Calculations on rutile SnO2 (space group P42/mnm) with PBEsol yield a volume of the conventional unit cell (6 atoms) of 73.13 Å³.
With r2SCAN+rVV10, we obtain for Cr₃TeBr₇ (space group P3m1, no. 156) a cell volume V (Z = 1) of 293.1 Å³.
Calculations on Ga₂V₅C₃ (space group R3̄m, no. 166) with r²SCAN yield a unit cell volume (hexagonal axes) of 336.0 Å³ and a number of atoms in the cell of 30.
Calculations on Cu15Mg8GaSi8Se24S8 (space group P1) with r2SCANh yield a unit-cell volume (Z = 1) of 1359 Å³ and a volume per atom of 21.24 Å³.
Calculations on AlBN₂ (space group P3m1, no. 156) with LDA yield a volume of the conventional unit cell of 32.18 Å³, a number of formula units Z of 1 and a volume per atom of 8.046 Å³.
With optB86b-vdW, we obtain for SiTe (space group Cmcm, no. 63) a conventional cell volume of 230.5 Å³ and a number of atoms in the cell of 8.
With mBEEF, we obtain for Ru₃WTa₄ (space group P4/mmm, no. 123) a unit cell volume of 124.6 Å³ and a number of atoms in the cell of 8.
With PBE, we obtain for AgMnTeO6 (space group C2) a cell volume V (Z = 2) of 223.9 Å³ and a volume per atom of 12.44 Å³.
With PET-OMAD-S (machine-learned potential), we obtain for Mg₃HgCdSe₅ (space group Cm, no. 8) a cell volume of 541.9 Å³ and a number of formula units Z of 2.
With PBEsol, we obtain for Heusler AlRu₂Ti (space group Fm3̄m, no. 225) a unit cell volume of 218.8 Å³ and a number of atoms in the cell of 16.
With PBEsol, we obtain for La₂Be₃P₄ (space group P6̄m2, no. 187) a conventional cell volume (Z = 1) of 195.9 Å³.
With SevenNet-0 (machine-learned potential), we obtain for LuLaO₃ (space group P2/c, no. 13) a unit cell volume (Z = 4) of 291.6 Å³.
With EAM (force field), we obtain for TiW₄ (space group R3̄m, no. 166) a volume of the conventional unit cell (hexagonal axes, Z = 3) of 243.8 Å³.
Calculations on antiperovskite RhMn₃N (space group Pm3̄m, no. 221) with r²SCAN yield a cell volume V of 60.55 Å³ and a number of formula units Z of 1.
Calculations on AlNiCoTa (space group F4̄3m, no. 216) with SevenNet-l3i5 (machine-learned potential) yield a cell volume (Z = 4) of 211.2 Å³ and a volume per atom of 13.20 Å³.
With SevenNet-l3i5 (machine-learned potential), we obtain for Sn₂IrRhBa (space group P4/nmm, no. 129) a unit cell volume of 239.4 Å³ and a number of atoms in the cell of 10.